DFT results

TlTaSe3 in Pnma by a search for surface states (r2SCAN+rVV10) (remark: may differ on a face or cut of like energy; a narrow gap among heavy atoms, without spin-orbit coupling) => theoretical semilocal surface band gap 0.36 eV